1. tetragonal Ag2HgGeS4 [No. 121]: r²SCAN + spin-orbit coupling (remark: The undoped crystal's own electrons and holes change the coefficient by 10 μV/K or more up to 10¹⁸ per cm³ at 600 K and up to 10¹⁹ at 900 K, and the second set's often at heavier doping and lower temperature too. Those values, of which some even have their sign reversed, hang on the gap, and on giving electrons and holes the same relaxation time. r2SCAN usually makes a gap too narrow. HSE06 gives these bands a gap of 1.22 eV) intrinsic S at room temperature -682 μV/K, intrinsic S at 600 K -327 μV/K, intrinsic S at 900 K -216 μV/K
2. Fe5P6TeO24 [P1]: r²SCAN+U shifted to the HSE06 gap calculated absorption onset relative to the band gap 0.41 eV, direct-transition absorption onset at α = 10 × 10⁴ cm⁻¹ 2.59 eV, α_direct at λ = 589 nm 2.0 per μm, maximum theoretical PV efficiency for a 0.5-micrometer-thick absorber (direct absorption only) 7.7 %
3. triclinic C3H14FInN2O6P2 [No. 2]: r²SCAN + spin-orbit coupling spin splitting of the valence band 0.00 meV, spin-splitting parameter α of the valence band 0.00 eV Å, magnitude of the conduction-band spin splitting 0.00 meV, CB spin-splitting coefficient α 0.00 eV Å
4. indium monoselenide, 2D slab: revTPSS electron affinity (EA) 4.26 eV
5. tetragonal CeScGe [No. 139]: r²SCAN electric field gradient V_zz at Sc 1.41 ×10²¹ V/m², Sc-site field-gradient asymmetry parameter 0.70, absolute value of the nuclear quadrupole coupling constant of scandium 7.50 MHz, Sc NQR frequency ν_NQR (highest line) 1.52 MHz, electric field gradient V_zz at Ge -0.93 ×10²¹ V/m², Ge-site field-gradient asymmetry parameter 0.00
6. orthorhombic CdGaON [No. 29], self-localized electron: r²SCAN (remark: no self-trapped carrier was found) energy gain upon self-trapping 0.00 eV
7. ZnVO3 [Cmcm]: r²SCAN+U constant-volume specific heat capacity at 298 K 0.570 J/(g K)
8. Sr2PtTiO6 [I4/m]: r²SCAN shifted to the HSE06 gap calculated absorption onset relative to the band gap 0.33 eV, direct-transition absorption onset at α = 10 × 10⁴ cm⁻¹ 3.86 eV, α_direct at λ = 589 nm 0.00 per μm, maximum theoretical PV efficiency for a 0.5-micrometer-thick absorber (direct absorption only) 5.2 %
9. PdAg [I41/amd]: r²SCAN shortest Ag–Ag bond length 2.83 Å, shortest Pd–Pd bond length 2.83 Å
10. orthorhombic gadolinium scandate [No. 62], +2% uniaxial strain along [100]: PBEsol softest optical mode frequency at q = 0 (negative if unstable) 79.35 cm⁻¹
11. tetragonal TbRu2Ge2 [No. 139]: r²SCAN Tb 5d orbital occupancy per atom 1.9, occupied Tb 5d band center relative to the Fermi level -2.66 eV, Ru 4d orbital occupancy per atom 7.5, occupied Ru 4d band center relative to the Fermi level -2.24 eV, Ge 4s orbital occupancy per atom 1.3, occupied Ge 4s band center relative to the Fermi level -9.34 eV
12. Cu2ZnSiTe2S2 [C2]: r²SCAN powder SHG coefficient 37.3 pm/V, max. d_SHG (all polarizations parallel) 64.4 pm/V, Miller's delta 0.079 pm/V
13. PdSe2 on In2Se3-oct: r²SCAN+rVV10 interlayer binding energy per unit area 13.78 meV/Å², d_interlayer 3.284 Å, interface dipole Δ -0.111 eV
14. tetragonal Ni2RuZn [No. 123]: r²SCAN bandwidth of hyperbolic dispersion 0.00 eV, average imaginary part of the interband relative permittivity (800–2500 nm) 61
15. monoclinic zinc phosphorus trisulfide [No. 12], conduction-band electrons: HSE06 + spin-orbit coupling maximum power factor per unit relaxation time (PF/τ) for Seebeck magnitudes ≥ 100 μV/K at room temperature 2.7 ×10¹⁰ W/(m K² s)
16. hexagonal MnSb(10-11)/hexagonal MoTe2(0001) stack: r²SCAN+rVV10 shortest distance across the interface 2.74 Å, interface dipole Δ -0.56 eV
17. monoclinic Cd2Ge2As3P [No. 5], O-for-As substitution (O_As), site 4c at 0.25 0.26 0.72: HSE06 (remark: further charges may be stable) (1−/1+) CTL above the VBM 0.50 eV, (1−/1+) CTL below the CBM 0.32 eV
18. hexagonal NbN(10-10)/W(110) [Im-3m] stack, coincidence cell 2: r²SCAN+rVV10 separation work 3.89 J/m^2, shortest distance across the interface 2.00 Å, contact potential difference Φ(film) − Φ(substrate) 0.557 eV
19. hexagonal ZnIn2S4 [P-3m1]: r²SCAN+rVV10 mean net atomic charge of Zn from Bader analysis 0.97 e, mean net atomic charge of In from Bader analysis 1.37 e, mean net atomic charge of S from Bader analysis -0.93 e
20. orthorhombic ThCoGe [No. 63]: r²SCAN unscreened Drude plasma energy 2.79 eV, minimum unscreened plasma energy over polarizations 2.61 eV, energy of the lowest-lying plasmon 15.43 eV, absorptance averaged over the solar spectrum in the opaque limit 45 %, light transmittance τ_v of a 10 nm layer 31 %, bandwidth of hyperbolic dispersion 0.00 eV
21. monoclinic YScBr3 [No. 12]: r²SCAN+rVV10 hole mass along the b-axis 5.6 m₀, hole effective mass m_h* at 4° from the (100) normal 17 m₀, hole eff. mass (4° from c) 27 m₀
22. rhombohedral CdZn4S3Te2 [No. 160]: PBEsol formation energy per atom -0.57 eV/atom
23. tetragonal CeGdO2I2 [No. 99]: r²SCAN+rVV10 Gd–O nearest-neighbor distance 2.29 Å, Ce–O nearest-neighbor distance 2.35 Å, Gd–I nearest-neighbor distance 3.40 Å, Ce–I nearest-neighbor distance 3.42 Å
24. double perovskite La2MnTiO6: r²SCAN+U magnetization M 0.00 Bohr magnetons per atom